Computed values

Formula; Symmetry; Functional; Density of states within about 0.2 eV of the Fermi energy [states/eV per atom]
NiAu2; Cmmm, no. 65; SCAN; 0.958